Calculated properties

With r²SCAN+rVV10, we obtain for cubic RuO4 a total magnetic moment of 0.00 μB per formula unit.
Calculations on CoNiRh2 in P4/mmm, No. 123 with r²SCAN yield a total magnetization of 4.9 μB per formula unit.